copper gallium fluoride (CuGaF<sub>4</sub>) [P-43m], at 4 GPa by PET-MAD-S 1.6 (machine-learned potential) => cell volume per atom 14 Å³ per atom
thorium carbide (ThC) [P6<sub>3</sub>/mmc] by DFT (r2SCAN) => mass per unit volume 10.59 g cm⁻³, formation energy ΔE<sub>cp</sub> relative to the most competing phases 43 meV per atom, cohesive energy 7.14 eV/atom, density of states at the Fermi level 0.40 per eV per atom [experiment: ThC (Fm-3m): density 10.64 g/cm³ (X-ray density); ThC (cubic, Fm-3m): cohesive energy 7.35 eV per atom (atomization energy from thermochemical data at 298 K)]
Pd-Au compound Pd<sub>7</sub>Au<sub>5</sub> [C2/m] by DFT (r2SCAN) => distance between the nearest palladium and gold atoms 2.79 angstrom, d<sub>NN</sub>(Pd–Pd) 2.81 angstrom
VRh3Zn2 [Cmmm] by DFT (r2SCAN) => PDOS(E<sub>F</sub>) of vanadium 3d orbitals per eV per atom of V 0.81, PDOS(E<sub>F</sub>) of rhodium 4d orbitals per eV per atom of Rh 0.44, PDOS(E<sub>F</sub>) of zinc 3d orbitals per eV per atom of Zn 0.005
cesium germanide (CsGe) [I4<sub>1</sub>/acd] by DFT (r2SCAN) => cesium 5p occupation number per atom 5.9, barycentre of the filled part of the Cs 5p band referenced to the valence band edge E<sub>v</sub> -9.86 eV, germanium 4s occupation number per atom 1.6, barycentre of the filled part of the Ge 4s band referenced to the valence band edge E<sub>v</sub> -6.85 eV, germanium 4p occupation number per atom 3.0, barycentre of the filled part of the Ge 4p band referenced to the valence band edge E<sub>v</sub> -1.42 eV
film of C49 ZrSi<sub>2</sub> (010) on orthorhombic Sr<sub>2</sub>In<sub>2</sub>O<sub>5</sub> (100) by r2SCAN+rVV10 => closest atomic contact across the interface 1.84 angstrom
Ir-Pt-Zn compound IrPt<sub>5</sub>Zn<sub>6</sub> [P2/m], 193Ir Mössbauer spectroscopy by DFT (r2SCAN) => isomeric shift of iridium referred to Ir metal -1.04 mm/s
Be<sub>2</sub>Si<sub>2</sub>P<sub>3</sub>As [C2] by SCAN+rVV10 => calculated bandgap energy 1.2 eV
Fe-Co-Ga compound FeCoGa<sub>2</sub> [P4/mmm] by DFT (r2SCAN) => elastic tensor component C<sub>11</sub> 261 GPa, elastic tensor component C<sub>12</sub> 90.3 GPa, elastic tensor component C<sub>13</sub> 112 GPa, elastic tensor component C<sub>33</sub> 191 GPa, elastic tensor component C<sub>44</sub> 82.4 GPa, elastic tensor component C<sub>66</sub> 99.1 GPa
PbSnSi<sub>2</sub>S<sub>6</sub> [P312] by DFT (LDA) => softest optical mode frequency at q = 0 (negative if unstable) 33.85 cm^-1
scandium manganese nickel carbide (Sc<sub>2</sub>Mn<sub>4</sub>Ni<sub>3</sub>C<sub>3</sub>) [C2/c] by DFT (r2SCAN) => average Bader volume of Sc 9.9 Å3, average Bader volume of Mn 9.8 Å3, average Bader volume of Ni 15.2 Å3, average Bader volume of C 10.4 Å3
cesium sodium niobium oxide (CsNa<sub>2</sub>NbO<sub>4</sub>) [I-42m] by hybrid DFT (HSE06) => calculated bandgap energy 5.5 eV
(11-20)-oriented MnTlAs<sub>3</sub>S<sub>6</sub> surface [P31c], S-terminated, with As, S, S (out of AsS), As and TlMnS beneath, from the bulk band edges by DFT (r2SCAN) => surface electron affinity 4.1 eV
U-Fe-Al compound UFeAl<sub>2</sub> [Cmcm] by DFT (r2SCAN) => largest local moment 1.32 μ_B, saturation magnetization 0.32 T, absolute DOS spin polarization at E<sub>F</sub> 49 %, ferromagnetic stabilization energy relative to the lowest competing magnetic order 36 meV per magnetic atom
LaFeCoB2 [I-4m2], (100) surface, 5.4 Å film by vdW-DF-C09 => near-Fermi-level density of states (DOS, window half-width ≈ 0.2 eV) 0.828 states/eV per atom
Ni-Al compound Ni<sub>2</sub>Al<sub>3</sub> [I4/mmm] by DFT (r2SCAN) => E<sub>form</sub> -0.5 eV/atom [experiment: Ni2Al3 (P-3m1): formation enthalpy -67.5 kcal/mol (298 K)]
Ba-I, -1.5% biaxial strain in the (001) plane by DFT-PBEsol => bulk resistivity at room temperature 31 μΩ cm [experiment: unstrained Ba (bcc, Im-3m): resistivity 36 μΩ cm (273 K)]
C<sub>13</sub>H<sub>13</sub>ClN<sub>2</sub>O [P-1] by r2SCAN+rVV10 shifted to the HSE06 gap => n (λ = 589 nm, E at 26° to a) 1.62, principal refractive index at 589 nm (axis inclined 51° to c) 2.27, refractive index for 589 nm light polarised at an angle of 26° to the b-axis 2.58
C18H10Se2 [P21/c] by HSE06+D3(BJ) => calculated minimum direct band gap 2.928 eV, reciprocal of the direction-averaged inverse hole effective mass 1.118 m_e, G<sub>VRH</sub> 4.49 GPa, polycrystalline Young's modulus (Hill) 11.97 GPa, ν<sub>H</sub> 0.333
Sc-Mn-Rh compound Sc<sub>4</sub>MnRh<sub>5</sub> [P4/mmm] by DFT (r2SCAN) => scandium 3d occupation number per atom 1.8, Sc 3d-band center vs. E<sub>F</sub> (occupied states) -2.56 eV, manganese 3d occupation number per atom 5.5, Mn 3d-band center vs. E<sub>F</sub> (occupied states) -2.73 eV, rhodium 4d occupation number per atom 8.4, Rh 4d-band center vs. E<sub>F</sub> (occupied states) -2.69 eV
La2Pd6BAs [R-3m] by DFT (r2SCAN) => interband part of Im ε(ω) at a photon energy of 0.5 eV 53, interband part of Im ε(ω) at a photon energy of 0.75 eV 28, interband part of Im ε(ω) at a photon energy of 1 eV 30, interband part of Im ε(ω) at a photon energy of 1.25 eV 25, interband part of Im ε(ω) at a photon energy of 1.5 eV 18, interband part of Im ε(ω) at a photon energy of 2 eV 18
Ba2GaAlTe5 [Cmc21] by r2SCAN+rVV10 => distance between the nearest gallium and tellurium atoms 2.59 angstrom, distance between the nearest aluminum and tellurium atoms 2.61 angstrom, distance between the nearest barium and tellurium atoms 3.44 angstrom
RbNbAs<sub>2</sub>O<sub>8</sub> [C2/m] by DFT (r2SCAN) => calculated E<sub>g</sub>^dir 3.02 eV
GeTe<sub>2</sub> [I-42d], boron replacing germanium, 1 in 16 by DFT-PBEsol => average of the 4 shortest interatomic distances from the doping site 2.265 angstrom
La-Ni-Au-Ga compound La<sub>2</sub>NiAu<sub>3</sub>Ga<sub>4</sub> [P-4m2] by DFT (r2SCAN) => interband part of Im ε(ω) at a photon energy of 3 eV 9.4, interband part of Im ε(ω) at a photon energy of 5 eV 7.5
wurtzite BeSe, native beryllium interstitial by r2SCAN with HSE06 band edges => double donor level (2+/+) above E<sub>v</sub> 1.62 eV, double donor level (2+/+) below E<sub>c</sub> 2.50 eV, donor level (+/0) above E<sub>v</sub> 2.42 eV, donor level (+/0) below E<sub>c</sub> 1.70 eV, acceptor level (0/-) above E<sub>v</sub> 3.51 eV, acceptor level (0/-) below E<sub>c</sub> 0.61 eV
Mg-Hf-Ni compound Mg<sub>3</sub>Hf<sub>2</sub>Ni<sub>2</sub> [Cmmm] by DFT (r2SCAN) => plasma frequency ω<sub>p</sub> 4.06 eV, Fermi velocity v<sub>F</sub> (rms) 5.44 ×10⁵ m/s, interconnect figure of merit ρλ 17.3 ×10⁻¹⁶ Ω m², smallest principal plasma frequency 2.77 eV, maximum plasma frequency 4.63 eV, product of resistivity and electron mean free path along the most favourable axis 13.5 ×10⁻¹⁶ Ω m²
Sr-Pt-Bi compound Sr<sub>2</sub>PtBi<sub>2</sub> [C2/m] by r2SCAN+rVV10 => net spin moment with SOC 0.23 μB per formula unit
Hf-Cr compound Hf<sub>8</sub>Cr [I4/mmm] by mBEEF => near-Fermi-level density of states (DOS, window half-width ≈ 0.2 eV) 1.436 states/eV per atom
TiHf<sub>3</sub>C<sub>2</sub>N<sub>2</sub> [P4/mmm], neutral titanium vacancy, 32-atom cell by hybrid DFT (HSE06) => near-Fermi-level density of states (DOS, window half-width ≈ 0.4 eV) 0.170 states/eV per atom
PdTeSe [P2<sub>1</sub>/c], +0.8% uniaxial strain along [010] by r2SCAN+rVV10 => softest optical mode frequency at q = 0 (negative if unstable) 43.77 cm^-1
ZnRb<sub>2</sub>GeSe<sub>4</sub> [I-42m] by TASK => calculated maximum gap around the Fermi energy 2.743 eV, calculated energy separation between the highest filled and lowest empty states 2.743 eV